Calculated properties

r²SCAN+DMFT at 600 K with a fixed double counting predicts that Fe2TbGe2 (I4/mmm) (remark: 4f levels left out) has a visible light transmittance of a 10 nm metal film (DMFT) of 29 %, a paramagnetic gap from the DMFT optics calculation of 0.0 eV, a DMFT optical spectral weight below 0.5 eV relative to band theory of 69 %, an α_DMFT(λ = 5000 nm) of 22.4 per μm, a reflectance at a wavelength of 5000 nm from dynamical mean-field theory of 79 % and a share of incident solar energy absorbed by a flat surface in DMFT of 48.3 %.